Simulation summary

| Compound | Symmetry | Functional | HSE06 Fermi surface complexity factor for electrons | Minimum eigenvalue of the electron effective mass tensor at the HSE06 level [mₑ] | HSE06 electron effective mass along the heaviest direction [mₑ] | min[E_CB2(k) − E_CB1(k)] for k near the CBM (HSE06) [eV] | Assured n-type complexity factor calculated with the HSE06 hybrid functional | Assured electron density-of-states effective mass (HSE06) [mₑ] |
|---|---|---|---|---|---|---|---|---|
| Mg₂Al₂S₅ | #164 | hybrid DFT (HSE06) | 4.9 | 0.34 | 1.48 | 0.01 | 4.9 | 1.31 |
| In₂GeSe | #122 | hybrid DFT (HSE06) | 0.8 | 0.04 | 0.04 | 1.55 | 0.8 | 0.03 |